ordered Sn0.5Si0.25Ge0.25O2 in Pmmm, orthorhombic, -0.5% strain applied along the [100] axis by PET-MAD-S 1.6+D3(BJ) (machine-learned potential) => energy relative to the unstrained cell 0.305 meV/atom, uniaxial stress, positive in tension -1.899 GPa
ClNbO4 in Cm, monoclinic by r2SCAN, of the electrons alone, at long wavelengths => birefringence 0.589, refractive index 2.016
Si(NH)–O–Si dimer terminated by HO (left) and SH (right) under +0.5% strain by DFT-PBE => strain and crowding energy 0.61 eV per dimer, ionisation energy 4.88 eV
AlB2-type B2Zr by r2SCAN, from the optical spectrum => plasma energy of the free electrons 4.53 eV
B2 HoZn by phonons alone in PBEsol, at 300 K => mean free path of electrons at 300 K 1.9 nm
KMgRhF6 in Pnma by rev-vdW-DF2 => energy of formation -2.62 eV/atom
ordered Rb0.25K0.75S in C2, monoclinic by DFT-HSE06 => calculated least direct gap 3.24 eV
FInN2Zn2 in I-4m2, tetragonal by r2SCAN+rVV10 => density 6.00 g/cm³, energy above competing phases 19 meV/atom, cohesive energy 3.46 eV/atom
Mo2Sc in Fd-3m, cubic by DFT-r2SCAN => energy of formation 0.02 eV/atom
Bi2GeSe2Te2 in R3m, rhombohedral, Se-site I (next to 6 Bi), substituted fraction x = 1/8 by rev-vdW-DF2 => lattice constant a 4.272 Å, lattice constant c 40.42 Å, mean distance from the doped site to its 6 nearest neighbours 3.302 Å, change in volume per atom 1.924 %
CaMn2 in P6_3/mmc, hexagonal by DFT-r2SCAN => calculated band gap 0.00 eV
AgLiMgSn in F-43m, cubic by DFT-PBEsol => lowest optical phonon at the zone centre (negative if imaginary) 115.2 cm⁻¹
Li6O6Te in R-3, rhombohedral by r2SCAN+rVV10 => static permittivity 10.8
ordered AlP0.5As0.5 in P-4m2, tetragonal by B3LYP => calculated band gap 2.59 eV
Np2Se5 in P4_2/nmc, tetragonal by r2SCAN+rVV10 => density 8.91 g/cm³, energy above competing phases -36 meV/atom, cohesive energy 4.76 eV/atom, states at Fermi level 0.68 per eV per atom
Ti2GeSi3 in C222 by DFT-r2SCAN => lattice constant a 4.840 Å, lattice constant b 8.591 Å, lattice constant c 8.340 Å